Calculated properties

Compound	Space group	System	Functional	Remark	Result	lab value
Y3Zn2In9	Immm	-	r²SCAN	-	ε2 at 0.5 eV excluding the intraband (Drude) term 106; ε2 at 0.75 eV excluding the intraband (Drude) term 75; ε2 at 1 eV excluding the intraband (Drude) term 63; ε2 at 1.25 eV excluding the intraband (Drude) term 44; ε2 at 1.5 eV excluding the intraband (Drude) term 37; ε2 at 2 eV excluding the intraband (Drude) term 29	-
amorphous Mg0.8Sc0.2O1.1 on GaN	-	-	r²SCAN	a learned potential made the glass	gate dielectric density 3.149 g/cm³; optical dielectric constant of the insulator 3.181	-
orthorhombic Sr2Si	-	N on the Si site	r2SCAN with HSE06 band edges	-	charge-state transition level (+/0) referenced to the VBM 0.64 eV; charge-state transition level (+/0) under the CBM 0.18 eV	-
NaGaGeO4	I-4	-	GGA-PBEsol	-	bulk modulus B0 47 GPa	-
2H-MoSeS	P63mc	-	r2SCAN and r2SCAN+rVV10	-	maximum Pockels coefficient r_max 5.17 pm/V; (n³r)_max 82.9 pm/V; highest n³r normalized by the relative permittivity in the field direction 12.9 pm/V	-
Hf2TiFe6Sn3	Immm	-	GGA-PBEsol	-	average DOS within approximately ±0.4 eV of the Fermi level 0.533 states/eV per atom; Hill shear modulus 117.0 GPa; E_Hill 293.6 GPa; highest Γ-point phonon frequency of the simulation cell 274.4 1/cm; excess enthalpy over a mechanical mixture of Fm-3m TiFe2Sn and Fm-3m HfFe2Sn 6.618 meV atom⁻¹; isotropic Poisson ratio (VRH) 0.255	-
HgBeSe2	Pna2_1	electron self-trapping	r²SCAN	no self-trapped carrier was found	self-trapping energy 0.00 eV	-
P	Imma	-	HSE	-	calculated band gap Eg 0.00 eV	P (A17, Cmce): band gap = 0.3 eV